compound  symmetry  system  theory  remark  vacuum work function [eV]
TiCoPtZn(100) surface  F-43m, no. 216  terminated by CoPt over TiZn  r2SCAN  -  4.58
Zr3Ga3Al(113) surface  C2/m, no. 12  -  r2SCAN  -  4.33
CaIrInGa2Al(001) surface  Pmma, no. 51  7.1 Å slab  optB88-vdW  -  3.38
KPbBi(11-20) surface  P63mc, no. 186  9.3 Å slab  PBEsol  doubtful  2.27
CaP3(110) surface  C2/m, no. 12  10.6 Å slab  LDA  -  4.18
PbPt2O4(100) surface  P-1, no. 2  terminated by O over PbO  r2SCAN  -  5.06
BaIr2GaP  I4mm  (103) surface, ending in Ir over P  r2SCAN  -  3.73
GdCuAs2  P4/nmm  (102) surface  r2SCAN  -  3.92
CoNi3Cu4  R3m  (11-20) surface, 6.2 Å film  PBEsol  -  4.61
Ti9O2N4(10-10) surface  P-3c1, no. 165  terminated by 0.5 Ti (out of Ti3O2) over Ti3N2  r2SCAN  -  3.24
LiGa6Si(11-20) surface  R-3m, no. 166  -  r2SCAN  -  4.34
LaInSb2(10-3) surface  P21/m, no. 11  -  r²SCAN+rVV10  -  4.04
Pd5InAs(100) surface  P4/mmm, no. 123  terminated by half a layer of Pd2In over Pd3As  r2SCAN  -  4.46
Ti3AlC  Pm-3m  (110) surface, ending in half a plane of Ti over TiAlC  r2SCAN  -  2.70
ThAu2Si2(101) surface  I4/mmm, no. 139  terminated by half a layer of Th over Au  r2SCAN  -  3.46
EuGa(001) surface  C2/m, no. 12  15.7 Å slab  PBEsol  -  2.84
Y2IrIn(110) surface  P4/mmm, no. 123  7.3 Å slab  HSE06  -  3.60
Mg2Rh3Te(10-10) surface  P-3m1, no. 164  terminated by half a layer of RhTe over MgRh  r2SCAN  -  4.43
Y3Au2Zn  -  (110)-oriented film, ~13 Å thick, outermost Au replaced by Cu  PBEsol  -  3.33
Sr3Ge2N2(20-1) surface  P21/m, no. 11  terminated by Sr over Sr and Ge  r2SCAN  -  2.86
FePt2Zn  I4/mmm  (114) surface  r2SCAN  -  4.61
Sc6IrAg5(010) surface  Cmmm, no. 65  7.1 Å slab  HSE06  -  3.68
HfTi4Mn2(01-15) surface  R-3m, no. 166  -  r2SCAN  -  3.69
Sr5MgIn4  -  (110)-oriented film, ~9 Å thick, outermost In replaced by Ga  PBEsol  -  3.08
HfFeGa5  P4/mmm  (100) surface, ending in HfFeGa2 over 3 Ga  r2SCAN  -  4.30
Rb2K4O(11-20) surface  P-6m2, no. 187  -  r2SCAN  -  2.09
Zr5Sn3(0001) surface  P63/mcm, no. 193  -  r2SCAN  -  3.26
Y2SbO2(103) surface  I4/mmm, no. 139  -  r2SCAN  -  3.78
Fe6Si(0001) surface  R-3m, no. 166  terminated by half a layer of Fe over Si  r2SCAN  -  4.12
Ge2AsTe6  C2/c  (30-1) surface  r²SCAN+rVV10  -  4.69
Ti2Cu3Al  Cmmm  (010) surface, 6.3 Å film  r2SCAN  -  3.97
Ti3N4(201) surface  Cmmm, no. 65  -  r2SCAN  -  4.88